At the r2SCAN+U level, NpHgO₄ (Immm) shows a total magnetic moment per formula unit of 0.00 μB.
At the HSE06 hybrid DFT level, FeRh₅ (P4/mmm) shows a total magnetic moment per formula unit of 0.00 μB.
At the r2SCAN meta-GGA level, HgSr₄Si (Pmn2₁) shows a total magnetic moment per formula unit of 0.00 μB.
At the r2SCAN+U+rVV10 level, Mn₂Tl₃GeCl₉ (P3̄m1) shows a total magnetic moment per formula unit of 0.00 μB.